Simulation summary

- ZnGeSn$_2$O$_6$ in R3, rhombohedral, Al dopant on a Zn site, 1 of 4 replaced: DFT (r2SCAN) (remark: doubtful: the cells may differ in a second way, such as a distortion that only some of them made, so their differences needn't come from the stated change) volumetric strain based on volume per atom 1.307 %